{"formula": "hexagonal CdLaSi", "sg": "P63/mmc", "xc": "HSE06", "unit-cell volume [Å³]": 150.0, "number of atoms in the cell": 6}
{"formula": "orthorhombic RuCoGd", "sg": "Imma", "xc": "r2SCAN", "unit-cell volume [Å³]": 203.5, "number of formula units Z": 4}
{"formula": "orthorhombic ZnMgO2", "sg": "Pmmn", "xc": "rigid-ion Morse (force field)", "unit-cell volume [Å³]": 74.30, "number of formula units Z": 2}
{"formula": "orthorhombic ordered Ta0.5Nb0.5C", "sg": "Pmmn", "xc": "PET-OMAD-S (machine-learned potential)", "unit-cell volume (8 atoms) [Å³]": 87.92}
{"formula": "TiGaTa2C4", "sg": "P2/m", "xc": "rVV10", "unit-cell volume (8 atoms) [Å³]": 89.16, "volume per atom [Å³]": 11.15}
{"formula": "Au2InGaS4", "sg": "I-42m", "xc": "PET-MAD-S 1.6+D3(BJ) (machine-learned potential)", "unit-cell volume [Å³]": 355.0, "number of atoms in the cell": 16, "volume per atom [Å³]": 22.19}
{"formula": "B2 GaRu", "sg": "Pm-3m", "xc": "PBEsol", "unit-cell volume [Å³]": 26.74, "number of formula units Z": 1}
{"formula": "tetragonal Cu8Tl2S7", "sg": "I-4m2", "xc": "r2SCAN+rVV10", "unit-cell volume [Å³]": 597.4, "number of formula units Z": 2}
{"formula": "triclinic V5Li2O7", "sg": "P-1", "xc": "r2SCAN", "unit-cell volume [Å³]": 127.4, "number of atoms in the cell": 14}
{"formula": "hexagonal CuCN", "sg": "P6mm", "xc": "PET-OMAD-S+D3(BJ) (machine-learned potential)", "remark": "doubtful: it relaxed to a cell whose proportions differ from the given one's by over 8%", "unit-cell volume [Å³]": 40.22, "number of atoms in the cell": 3}
{"formula": "tetragonal Ir2Cr", "sg": "I4/mmm", "xc": "SevenNet-0 (machine-learned potential)", "unit-cell volume [Å³]": 81.45, "number of atoms in the cell": 6}
{"formula": "cubic ZrZnF6", "sg": "Fm-3m", "xc": "HSE06", "unit-cell volume (Z = 4) [Å³]": 526.7}
{"formula": "tetragonal AlNi6Hf", "sg": "P4/mmm", "xc": "PBEsol", "unit-cell volume [Å³]": 93.30, "number of formula units Z": 1, "volume per atom [Å³]": 11.66}
{"formula": "tetragonal Al5Pd4Rh", "sg": "P4/mmm", "xc": "r2SCAN", "unit-cell volume [Å³]": 140.1, "number of atoms in the cell": 10}
{"formula": "Sr2IrPtC2", "sg": "Pmmm", "xc": "r2SCAN", "unit-cell volume (Z = 1) [Å³]": 119.5}
{"formula": "hexagonal GaZr6Te2", "sg": "P-62m", "xc": "r2SCAN", "unit-cell volume (Z = 1) [Å³]": 197.1, "volume per atom [Å³]": 21.90}